Simulation summary

ScIr2Ga3 (Cmcm, No. 63) was studied in r²SCAN, where its states at the Fermi level per eV per atom of its element (Sc 3d) equals 0.45, its states at the Fermi level per eV per atom of its element (Ir 5d) equals 0.37, its states at the Fermi level per eV per atom of its element (Ga 4s) equals 0.037 and its states at the Fermi level per eV per atom of its element (Ga 4p) equals 0.22. Within r²SCAN, Nb4N5 (I4/m) (at 600 K) (remark: metallic, and in good metals electrons carry most of the heat; by r2SCAN, their part is 6.7 W/(m K) at 300 K; the lattice part leaves out scattering by electrons, so may be too high) is found to have a lattice thermal conductivity within one 100 nm grain (a) of 4.0 W/(m K), a lattice thermal conductivity within one 100 nm grain (b) of 4.0 W/(m K) and a lattice thermal conductivity within one 100 nm grain (c) of 6.1 W/(m K). Li3GaP2 (Ibam, No. 72) was studied in r²SCAN, where its field gradient Vzz (Ga) equals 1.49 ×10²¹ V/m², its field gradient's asymmetry (Ga) equals 0.13, its quadrupole coupling size (Ga) equals 6.18 MHz, its highest NQR line (Ga) equals 3.10 MHz, its field gradient Vzz (P) equals -5.49 ×10²¹ V/m² and its field gradient's asymmetry (P) equals 0.31. Within r2SCAN+U, BaMnV2O8 (C2/c, No. 15) is found to have a volume of 14.7 Å³/atom. Within r²SCAN, CoRu3As8 (P2/m, No. 10) is found to have a width of hyperbolic range of 0.00 eV and a mean interband ε2 from 800 to 2500 nm of 5.8. Be4Si2O7(OH)2 (Cmc21, No. 36) was studied in GGA-PBE, where its isotropic shear modulus equals 72.8 GPa, its isotropic Young's modulus equals 164 GPa, its isotropic Poisson's ratio equals 0.126, its elastic constant C11 equals 220 GPa, its elastic constant C12 equals 13.6 GPa and its elastic constant C13 equals 26.2 GPa. Electrons in BaTaSbO6 (P-31c) was studied in HSE06 + SOC, where its Seebeck coefficient at 300 K (doping 1e+18 per cm³) equals -556 μV/K, its Seebeck coefficient at 300 K (doping 1e+19 per cm³) equals -359 μV/K, its Seebeck coefficient at 300 K (doping 1e+20 per cm³) equals -167 μV/K and its Seebeck coefficient at 300 K (doping 1e+21 per cm³) equals -27 μV/K. CrV2S4 (C2/m, No. 12) was studied in r²SCAN, where its plasma frequency equals 0.19 eV, its rms Fermi velocity equals 1.25 ×10⁵ m/s, its lowest plasma frequency equals 0.15 eV and its highest plasma frequency equals 0.25 eV. BaMgZn (P4/nmm, No. 129) was studied in GGA-PBEsol, where its shear modulus (Hill average) equals 8.85 GPa, its Young's modulus (Hill average) equals 23.19 GPa, its elastic constant C11 equals 34.98 GPa, its elastic constant C12 equals 20.33 GPa, its elastic constant C13 equals 17.64 GPa and its elastic constant C33 equals 18.59 GPa. Within r²SCAN, Sm3FeAlS7 (P63, No. 173) is found to have a rms displacement along one axis at 0 K (Sm) of 0.037 Å, a rms displacement along one axis at 0 K (Fe) of 0.051 Å, a rms displacement along one axis at 0 K (Al) of 0.050 Å and a rms displacement along one axis at 0 K (S) of 0.051 Å. Sr2Pt7GaP3 (I-4m2, No. 119) was studied in r²SCAN, where its states at the Fermi level per eV per atom of its element (Sr 4d) equals 0.16, its states at the Fermi level per eV per atom of its element (Pt 5d) equals 0.34, its states at the Fermi level per eV per atom of its element (Ga 4s) equals 0.047, its states at the Fermi level per eV per atom of its element (Ga 4p) equals 0.11 and its states at the Fermi level per eV per atom of its element (P 3p) equals 0.33. P substituting for Ge in ordered Mg2Si0.25Ge0.75 (Pm-3m, No. 221) (1 out of 6) was studied in r²SCAN, where its lattice constant a equals 6.319 Å, its mean distance from the doped site to its 8 nearest neighbours equals 2.771 Å and its change in volume per atom equals -1.328 %. Within r²SCAN, GdAuIn (P-62m, No. 189) is found to have a unscreened plasma energy of free electrons of 2.70 eV, a least unscreened plasma energy over polarisations of 1.57 eV, a lowest plasmon of 12.94 eV, a sunlight absorbed by an opaque piece of 43 %, a daylight through a 10 nm film of 25 % and a width of hyperbolic range of 0.20 eV. the CdS(000-1)–TiGe2 interface was studied in r2SCAN with HSE06 band edges (remark: this method failed a lab check: a barrier's change between two contacts on one III–V crystal; this method failed a lab check: a barrier's change between two nitrides or other such compounds on Si or Ge), where its electron barrier equals 0.08 eV and its hole barrier equals 2.08 eV. Sc2O (I41/amd) was studied in isotropic Eliashberg theory in r2SCAN, where its superconducting temperature by isotropic Eliashberg theory in r2SCAN, with any correction for spin-orbit coupling equals 0.0 K. Within r2SCAN+rVV10, CrC2O4F6 (R-3m, No. 166) is found to have a volume of 15.1 Å³/atom. SnP2S6 (R3, No. 146) (temperature: 600 K) was studied in r2SCAN+rVV10, where its cubic forces at classical thermal displacements percent of harmonic equals 22, its four phonon percent of heat carrying phonons scattering equals 13 and its tunnelling percent of conductivity equals 5. Within r2SCAN+rVV10, Ag2SnSe3 (Imm2, No. 44) (remark: has imaginary modes) is found to have a most imaginary phonon frequency of -11 cm-1. I4/mmm In(101) grown on P3121 BaZnO2(10-10) was studied in r2SCAN+rVV10, where its shortest distance across equals 2.23 Å and its interface dipole equals 0.48 eV. Within r²SCAN, Sc3ZrCo (C2/m, No. 12) is found to have a nearest neighbours (Sc–Co) of 2.64 Å and a nearest neighbours (Zr–Zr) of 3.08 Å. Within r2SCAN+rVV10, C16H13ClOS (Cc) is found to have a mean Bader charge (C) of 0.02 e, a mean Bader charge (H) of 0.08 e, a mean Bader charge (O) of -1.19 e, a mean Bader charge (S) of 0.11 e and a mean Bader charge (Cl) of -0.27 e. Within PET-OMAD-S (machine-learned potential), Ti2HfTaC2N2 (Cm, No. 8) (1/1 superlattice) is found to have a bulk modulus of 262 GPa. SrGa2O4 (P21/c, No. 14) was studied in r²SCAN, where its bulk modulus equals 83 GPa. Within r²SCAN, AgPd5InSb (I4mm, No. 107) is found to have a volume of 16.7 Å³/atom. Sr2YPdO6 (P21/c, No. 14) was studied in r²SCAN, where its mean Bader basin volume (Sr) equals 16.5 Å³, its mean Bader basin volume (Y) equals 11.7 Å³, its mean Bader basin volume (Pd) equals 10.2 Å³ and its mean Bader basin volume (O) equals 13.6 Å³. Within r²SCAN, the (111) face of thortveitite-type Mg2As2O7 (top layer O, then O and Mg) is found to have an outer atoms move out from slab middle (O) of -0.08 Å. Within r2SCAN+rVV10, Sr2LaZn2As4 (C2/m, No. 12) is found to have an elastic constant (C44) of 37.2 GPa, an elastic constant (C55) of 33.5 GPa, an elastic constant (C66) of 38.2 GPa, an elastic constant (C15) of 4.7 GPa, an elastic constant (C25) of -1.9 GPa and an elastic constant (C35) of 5.6 GPa. Within r2SCAN+rVV10, F-43m LiZnP(110) grown on P42/mnm SnO2(110), lattice match 2 is found to have a work of separation of 1.30 J/m², a shortest distance across of 1.71 Å and an interface dipole of -1.71 eV. Within HSE, B on Te's site in α-GeTe (R3m) is found to have a transition level above valence band (0/-1) of 0.00 eV, a transition level below conduction band (0/-1) of 0.73 eV, a transition level above valence band (-1/-2) of 0.00 eV, a transition level below conduction band (-1/-2) of 0.73 eV, a transition level above valence band (-2/-3) of 0.00 eV and a transition level below conduction band (-2/-3) of 0.73 eV. Within SOGGA, TiAg2Al (Fm-3m, No. 225) (cell parameters taken from TiCu2Al) is found to have a density of states within about 0.2 eV of the Fermi level of 0.518 states/eV per atom, a mean Fermi velocity of 4.540 10⁵ m/s, a shear modulus (Hill average) of 66.01 GPa, a Young's modulus (Hill average) of 184.7 GPa, an elastic constant C11 of 320.9 GPa and an elastic constant C12 of 295.3 GPa. Within r2SCAN+U+rVV10, Mn4(C2O4)(PO4)2·2H2O (P21/c, No. 14) is found to have an electrons per atom (filled shells, P 3p) of 1.0, a band centre from the valence band top (filled shells, P 3p) of -6.37 eV, an electrons per atom (filled shells, O 2p) of 5.0 and a band centre from the valence band top (filled shells, O 2p) of -4.55 eV. The (100) surface of MoRh2Co (I4/mmm) (3.8 Å film) was studied in GGA-PBEsol, where its surface energy equals 2.93 J/m2.